According to SevenNet-l3i5 (machine-learned potential), trigonal GaSnIO6 [#149] has a conventional cell volume of 123.4 Å³ and a number of atoms in the cell of 9. According to r²SCAN, orthorhombic BaMg2Zn2 [#65] has a conventional cell volume (10 atoms) of 259.6 Å³ and a volume per atom of 25.96 Å³. At the r2SCAN+SOC level, rhombohedral Nb2V2C3N [#166] shows a conventional cell volume (hexagonal axes) of 240.1 Å³ and a number of atoms in the cell of 24. At the r2SCAN+rVV10 level, rhombohedral AgSnCl3 [#161] shows a conventional cell volume (hexagonal axes, 30 atoms) of 810.0 Å³. According to HSE06, rhombohedral lead selenide [#160] has a conventional cell volume (hexagonal axes, Z = 18) of 1250 Å³ and a volume per atom of 34.73 Å³. According to r2SCAN+rVV10, ScB2N3 [Fmm2] has a conventional cell volume of 237.0 Å³ and a number of atoms in the cell of 24. At the MACE-MPA-0 (machine-learned potential) level, orthorhombic ZrTaW2Si2 [#42] shows a conventional cell volume of 378.3 Å³, a number of formula units Z of 4 and a volume per atom of 15.76 Å³. At the r²SCAN level, CaTiPt2Ga2 [P-3m1] shows a conventional cell volume of 110.9 Å³ and a number of atoms in the cell of 6. At the r²SCAN level, alpha-titanium [#194] shows a conventional cell volume of 34.61 Å³, a number of atoms in the cell of 2 and a volume per atom of 17.30 Å³. According to r2SCAN+rVV10, trigonal MoSn2S4Se2 [#164] has a conventional cell volume (9 atoms) of 200.7 Å³. According to r2SCAN+rVV10, monoclinic RbH2S3 [#5] has a conventional cell volume of 566.6 Å³, a number of formula units Z of 4 and a volume per atom of 23.61 Å³. At the CHGNet 0.3.0 (machine-learned potential) level, cubic InB3As4 [#215] shows a conventional cell volume of 138.2 Å³ and a number of formula units Z of 1.